ordered Hg0.25Cd0.75Te in I-42m, #121; ensemble Monte Carlo (on r2SCAN's valleys corrected by HSE06); drop in electron drift velocity from its peak to its value at twice the peak field 30 %; maximum of the electron velocity–field curve 1.46 10⁷ cm/s; electron v_avg from x = 0 to 50 nm under an applied field of 100 kV/cm 4.70 10⁷ cm/s; electron v_d (100 kV/cm) 0.46 10⁷ cm/s
MgZn2S3 in Cmc2_1, #36; ensemble Monte Carlo (on r2SCAN's valleys corrected by HSE06); drop in electron drift velocity from its peak to its value at twice the peak field 38 %; maximum of the electron velocity–field curve 1.83 10⁷ cm/s; E-field to attain 90% of max. electron velocity 73 kV/cm; longitudinal electron mobility (∥ E, Monte Carlo) 400 cm²/Vs; threshold field E_th for peak electron velocity 95 kV/cm; average energy per electron in an electric field of 100 kV/cm 0.365 eV